DFT results

SiC in P3m1
functional: DFT-HSE06
volume of the conventional unit cell: 102.8 Å³
number of formula units Z: 5

Sn2GeSi5 in Cm
functional: GFN1-xTB (tight binding)
volume of the conventional unit cell: 388.9 Å³
number of atoms in the cell: 16

CrCo3 in Pm-3m
functional: DFT (LDA)
volume of the conventional unit cell (Z = 1): 39.59 Å³

Li2AgBi in Pm-3m
functional: DFT (LDA)
volume of the conventional unit cell: 285.3 Å³
number of formula units Z: 4